Calculated properties

## Ta4Pd (No. 139)
PET-MAD-S 1.6 (machine-learned potential) results
lowest optical phonon at the zone centre (negative if imaginary): 85.65 cm⁻¹